{"compound": "triclinic Rb10MoAs14O2S2I2", "space_group": "P1", "method": "r2SCAN+rVV10", "ΔHf [eV atom⁻¹]": -0.87}
{"compound": "La2O2S", "space_group": "Pnnm", "method": "BLYP", "computed band gap [eV]": 2.89}
{"compound": "MgSnAsP", "space_group": "I212121", "system": "Sn vacancy", "method": "r2SCAN+rVV10 with HSE06 band edges", "remark": "further charges may be stable", "unpaired electron count at charge +2": 0.00, "unpaired electron count at charge +1": 1, "unpaired electron count at charge 0": 0.00}
{"compound": "NiRhCuSb", "space_group": "F-43m", "method": "DFT (r2SCAN)", "density of states at the Fermi level with spin-orbit coupling [per eV per atom]": 0.60}
{"compound": "rhombohedral Mg2BiS (magnesium bismuth sulfide)", "space_group": "R-3m", "method": "hybrid DFT (HSE06)", "B0 [GPa]": 58}
{"compound": "orthorhombic Hf3CP", "space_group": "Cmcm", "method": "DFT (r2SCAN)", "DOS at EF [per eV per atom]": 0.34}
{"compound": "Ag2GaAlS4", "space_group": "I-4", "system": "Ga on Al's site, in the growth that favours it most", "method": "r2SCAN with HSE06 band edges", "formation energy for EF in the middle of the band gap [eV]": 0.01}
{"compound": "rhombohedral TlAsO3", "space_group": "R-3", "method": "hybrid DFT (HSE06)", "computed band gap [eV]": 3.82}